compound & space group & system & theory & result \\
\hline
MgFeTi$_{4}$O$_{10}$ & No. 38 & T = 300 K & r²SCAN+U & 50% quantile of the κ$_{L}$-weighted phonon frequency distribution 72 1/cm; 90% quantile of the κ$_{L}$-weighted phonon frequency distribution 233 1/cm \\
Ag3NiIn2 & Pm & - & DFT-PBEsol & lattice parameter a 3.123 Å; b 4.556 Å; lattice parameter c 7.331 Å; theoretical density 9.976 g/cm³; mean nearest-neighbour distance 2.778 Å; average distance between Ni and its 12 nearest neighbours 2.858 Å \\